Simulation summary

DFT (r2SCAN) predicts that Sr2NdCu2NbO8 (I4/mcm) has a unit cell volume (Z = 4) of 705.0 Å³ and a volume per atom of 12.59 Å³.
DFT (r2SCAN) gives Ca2ZnAs2 (Cmc2_1, no. 36) a unit-cell volume of 474.4 Å³, a number of formula units Z of 4 and a volume per atom of 23.72 Å³.
DFT (LDA) gives Ni2Ga2Se5 (P-3m1) a cell volume (Z = 1) of 174.5 Å³.
DFT (r2SCAN) gives KTaSe3 (Pnma, no. 62) a conventional cell volume of 536.0 Å³ and a number of atoms in the cell of 20.
r2SCAN+SOC gives W2IrCo (P4/mmm, no. 123) a unit cell volume of 55.62 Å³, a number of atoms in the cell of 4 and a volume per atom of 13.90 Å³.
PET-OMat-S (machine-learned potential) gives In5N2Sb3 (I-4m2) a unit cell volume (Z = 2) of 537.7 Å³.
r2SCAN+D3(BJ) gives GeSe2 (C222_1, no. 20) a unit cell volume of 711.5 Å³ and a number of formula units Z of 8.
LAK gives Rh (Fm-3m, no. 225) a unit cell volume of 58.03 Å³ and a number of atoms in the cell of 4.
MACE-MPA-0 (machine-learned potential) gives NbSn3S8 (R-3m, no. 166) a cell volume (hexagonal axes) of 852.3 Å³, a number of atoms in the cell of 36 and a volume per atom of 23.67 Å³.
DFT (PBE) gives ordered Ga2Se1.5S1.5 (P1, no. 1) a conventional cell volume of 243.1 Å³ and a number of atoms in the cell of 10.
rVV10 gives C18H14O2Se2 (P-1, no. 2) a unit cell volume (Z = 1) of 382.7 Å³ and a volume per atom of 10.63 Å³.
r2SCAN+U predicts that Fe2PaTiO6 (P1) has a unit cell volume (10 atoms) of 121.1 Å³.
DFT (r2SCAN) predicts that ZrTa2C3 (P-3m1, no. 164) has a cell volume V (Z = 1) of 70.08 Å³ and a volume per atom of 11.68 Å³.
r2SCAN+D4 gives S2O3Cl4 (P-1, no. 2) a unit cell volume of 373.3 Å³, a number of formula units Z of 2 and a volume per atom of 20.74 Å³.
r2SCAN+rVV10 gives Ca3PCl3 (Pm-3m, no. 221) a unit cell volume (Z = 1) of 180.8 Å³.
WC gives HfRh3B (Pm-3m) a volume of the conventional unit cell (Z = 1) of 68.32 Å³ and a volume per atom of 13.66 Å³.